Computed values

| compound | space group | method | result | experimental value |
|---|---|---|---|---|
| Hf₄GeSi₃ | P2₁/m | r2SCAN | modulus of elasticity in shear 96 GPa; Young's modulus (Y) 238 GPa | - |
| Ba₂Mn₂O₅ | Pbam | r²SCAN+U | modulus of elasticity in shear 75.5 GPa; Young's modulus (Y) 187 GPa; negative ratio of transverse to axial strain 0.24; D_calc 6.08 g/cm3; hydrostatic bulk modulus 117 GPa; universal elastic anisotropy (AU) 0.06 | - |
| RuBiSb | P2₁/c | r2SCAN | modulus of elasticity in shear 74.5 GPa; Young's modulus (Y) 183 GPa; negative ratio of transverse to axial strain 0.23; D_calc 10.5 g/cm3; hydrostatic bulk modulus 112 GPa; universal elastic anisotropy (AU) 0.61 | - |
| SrCa₅Mn₄Ga₂O₁₆ | Pm | r²SCAN+U | modulus of elasticity in shear 63.7 GPa; Young's modulus (Y) 168 GPa; negative ratio of transverse to axial strain 0.32; D_calc 4.58 g/cm3; hydrostatic bulk modulus 152 GPa; universal elastic anisotropy (AU) 0.61 | - |
| Ba₂MnTeSe₂ | Pnma | r²SCAN+rVV10 | modulus of elasticity in shear 21.5 GPa; Young's modulus (Y) 54.5 GPa; negative ratio of transverse to axial strain 0.27; D_calc 5.32 g/cm3; hydrostatic bulk modulus 39.4 GPa; universal elastic anisotropy (AU) 0.12 | - |
| TiNbRu | Cmcm | r2SCAN | modulus of elasticity in shear 102 GPa; Young's modulus (Y) 263 GPa; negative ratio of transverse to axial strain 0.29; D_calc 8.53 g/cm3; hydrostatic bulk modulus 207 GPa; universal elastic anisotropy (AU) 0.20 | - |
| Y2GeAs | Cmcm | r2SCAN | modulus of elasticity in shear 52 GPa; Young's modulus (Y) 128 GPa | - |
| PbFCl-type HoSF | - | r2SCAN | modulus of elasticity in shear 65.0 GPa; Young's modulus (Y) 165 GPa; negative ratio of transverse to axial strain 0.27; D_calc 7.56 g/cm3; hydrostatic bulk modulus 120 GPa; universal elastic anisotropy (AU) 0.13 | density = 7.46 g/cm³ (tetragonal PbFCl type, X-ray density) |
| IrPt₂ | P6₃/mmc | r2SCAN | modulus of elasticity in shear 96 GPa; Young's modulus (Y) 259 GPa | - |
| NbPt6Ga | P4/mmm | r2SCAN | modulus of elasticity in shear 89.4 GPa; Young's modulus (Y) 240 GPa; negative ratio of transverse to axial strain 0.34; D_calc 18 g/cm3; hydrostatic bulk modulus 249 GPa; universal elastic anisotropy (AU) 0.23 | - |
| Fe₂ZrSi | Fm-3m | r2SCAN | modulus of elasticity in shear 126 GPa; Young's modulus (Y) 318 GPa; negative ratio of transverse to axial strain 0.26; D_calc 7.51 g/cm3; hydrostatic bulk modulus 219 GPa; universal elastic anisotropy (AU) 0.08 | - |
| Cu₂CdSiS₄ | Pc | r2SCAN | modulus of elasticity in shear 30 GPa; Young's modulus (Y) 80 GPa | - |
| ScMgNi2 | Fm-3m | r2SCAN | modulus of elasticity in shear 40.6 GPa; Young's modulus (Y) 108 GPa; negative ratio of transverse to axial strain 0.33; D_calc 5.29 g/cm3; hydrostatic bulk modulus 108 GPa; universal elastic anisotropy (AU) 0.83 | - |
| MnPd₁₁ | Immm | r2SCAN | modulus of elasticity in shear 60.8 GPa; Young's modulus (Y) 164 GPa; negative ratio of transverse to axial strain 0.35; D_calc 11.4 g/cm3; hydrostatic bulk modulus 177 GPa; universal elastic anisotropy (AU) 0.94 | - |
| SrCoZnGa2 | P4/mmm | r2SCAN | modulus of elasticity in shear 37.5 GPa; Young's modulus (Y) 96.1 GPa; negative ratio of transverse to axial strain 0.28; D_calc 5.92 g/cm3; hydrostatic bulk modulus 73.3 GPa; universal elastic anisotropy (AU) 3.9 | - |
| NbV₂C | Cmcm | r2SCAN | modulus of elasticity in shear 153 GPa; Young's modulus (Y) 383 GPa; negative ratio of transverse to axial strain 0.25; D_calc 7.25 g/cm3; hydrostatic bulk modulus 256 GPa; universal elastic anisotropy (AU) 0.06 | - |
| CrFe₅Al₆ | Cmmm | r2SCAN | modulus of elasticity in shear 63.6 GPa; Young's modulus (Y) 162 GPa; negative ratio of transverse to axial strain 0.27; D_calc 5.24 g/cm3; hydrostatic bulk modulus 114 GPa; universal elastic anisotropy (AU) 4.5 | - |
| BaHfGe₂O₇ | C2 | r2SCAN | modulus of elasticity in shear 53.1 GPa; Young's modulus (Y) 137 GPa; negative ratio of transverse to axial strain 0.30; D_calc 6.02 g/cm3; hydrostatic bulk modulus 104 GPa; universal elastic anisotropy (AU) 1.9 | - |
| YMgPd4Al2 | R-3m | r2SCAN | modulus of elasticity in shear 37.7 GPa; Young's modulus (Y) 102 GPa; negative ratio of transverse to axial strain 0.35; D_calc 7.32 g/cm3; hydrostatic bulk modulus 103 GPa; universal elastic anisotropy (AU) 1.2 | - |
| Tl₉BiTe₆ | I4/m | r²SCAN+rVV10 | modulus of elasticity in shear 16 GPa; Young's modulus (Y) 41 GPa | - |
| BaLa₂MnSe₅ | I4/mcm | r²SCAN+rVV10 | modulus of elasticity in shear 26.8 GPa; Young's modulus (Y) 68.8 GPa; negative ratio of transverse to axial strain 0.28; D_calc 5.83 g/cm3; hydrostatic bulk modulus 52.9 GPa; universal elastic anisotropy (AU) 0.06 | - |
| LaAuAl | Imm2 | r2SCAN | modulus of elasticity in shear 34.4 GPa; Young's modulus (Y) 89.6 GPa; negative ratio of transverse to axial strain 0.30; D_calc 8.48 g/cm3; hydrostatic bulk modulus 74.6 GPa; universal elastic anisotropy (AU) 0.31 | - |
| Ni(NH₃)₂C₂O₄ | C2/c | r²SCAN+U+rVV10 | modulus of elasticity in shear 7.4 GPa; Young's modulus (Y) 20.5 GPa; negative ratio of transverse to axial strain 0.38; D_calc 2.03 g/cm3; hydrostatic bulk modulus 26.9 GPa; universal elastic anisotropy (AU) 5.9 | - |
| MoAs (molybdenum monoarsenide) | P-6m2 | r2SCAN | modulus of elasticity in shear 118 GPa; Young's modulus (Y) 295 GPa | - |